First-principles data

Compound; Space group; Functional; Result
rhombohedral CrAlH6; No. 148; DFT-PBEsol; volume of the conventional unit cell (hexagonal axes, 24 atoms) 185.2 Å³
2H-silver; -; DFT-PBE; "volume of the conventional unit cell 35.71 Å³; number of atoms in the cell 2; volume per atom 17.86 Å³"